{"formula": "Na1 Se2 Tb1", "sg": "R-3m", "case": "CB electrons", "xc": "HSE", "maximum power factor divided by relaxation time at room temperature [×10¹⁰ W/(m K² s)]": 12, "maximum power factor divided by relaxation time at 600 K [×10¹⁰ W/(m K² s)]": 33, "maximum power factor divided by relaxation time at 900 K [×10¹⁰ W/(m K² s)]": 59}
{"formula": "Ca1 Se3 Sn2", "sg": "Immm", "case": "hole transport", "xc": "r2SCAN + SOC", "remark": "The undoped crystal's own electrons and holes change the coefficient by 10 μV/K or more up to 10¹⁹ per cm³ at 900 K, and the second set's often at heavier doping and lower temperature too. Those values hang on the gap, and on giving electrons and holes the same relaxation time. r2SCAN usually makes a gap too narrow. HSE06 gives these bands a gap of 0.72 eV", "maximum power factor divided by relaxation time at room temperature [×10¹⁰ W/(m K² s)]": 20, "maximum power factor divided by relaxation time at 600 K [×10¹⁰ W/(m K² s)]": 45, "maximum power factor divided by relaxation time at 900 K [×10¹⁰ W/(m K² s)]": 69}
{"formula": "antifluorite Mg2Sn", "sg": "Fm-3m", "case": "electrons", "xc": "r2SCAN + SOC", "remark": "The undoped crystal's own electrons and holes change the coefficient by 10 μV/K or more up to 10¹⁹ per cm³ at 300 K, up to 10²⁰ at 600 K and up to 10²⁰ at 900 K, and the second set's often at heavier doping and lower temperature too. Those values hang on the gap, and on giving electrons and holes the same relaxation time. r2SCAN usually makes a gap too narrow. HSE06 gives these bands a gap of 0.03 eV", "peak thermoelectric power factor per relaxation time at room temperature for a thermopower magnitude of 100 μV/K or more [×10¹⁰ W/(m K² s)]": 10, "peak thermoelectric power factor per relaxation time at 600 K for a thermopower magnitude of 100 μV/K or more [×10¹⁰ W/(m K² s)]": 60}
{"formula": "Bi1 Ca2", "sg": "I4/mmm", "case": "hole transport", "xc": "r2SCAN + SOC", "remark": "The undoped crystal's own electrons and holes change the coefficient by 10 μV/K or more up to 10¹⁹ per cm³ at 300 K, up to 10²⁰ at 600 K and up to 10²¹ at 900 K, and the second set's often at heavier doping and lower temperature too. Those values, of which some even have their sign reversed, hang on the gap, and on giving electrons and holes the same relaxation time. r2SCAN usually makes a gap too narrow. HSE06 gives these bands a gap of 0.44 eV", "maximum power factor divided by relaxation time at room temperature [×10¹⁰ W/(m K² s)]": 12, "maximum power factor divided by relaxation time at 600 K [×10¹⁰ W/(m K² s)]": 13, "maximum power factor divided by relaxation time at 900 K [×10¹⁰ W/(m K² s)]": 7.6}